Calculations on CsCeCdSe3 (Cmcm) with PBEsol yield a unit cell volume (Z = 4) of 773.8 Å³. Calculations on monoclinic W3S5Se (No. 8) with PBE+D3(BJ) yield a unit cell volume (18 atoms) of 321.1 Å³. Calculations on hexagonal Ti3Ir3GeSi2 (No. 189) with PET-OMat-S (machine-learned potential) yield a unit cell volume (9 atoms) of 135.1 Å³. With PET-OMat-S+D3(BJ) (machine-learned potential), we obtain for trigonal Hf2ZrSnSe8 (No. 156) a unit cell volume of 296.4 Å³, a number of atoms in the cell of 12 and a volume per atom of 24.70 Å³.